Computed values

## orthorhombic perovskite calcium zirconium trioxide
DFT-r2SCAN results
specific heat (300 K): 0.567 J g⁻¹ K⁻¹

## lanthanum copper oxide La4CuO7 in C2/m, #12
DFT-r2SCAN results
specific heat (300 K): 0.357 J g⁻¹ K⁻¹

## In2SbAs in P-4m2
r²SCAN+rVV10 results
specific heat (300 K): 0.226 J g⁻¹ K⁻¹

## indium gallium antimonide InGa3Sb4 in P-43m, #215
r²SCAN+rVV10 results
specific heat (300 K): 0.237 J g⁻¹ K⁻¹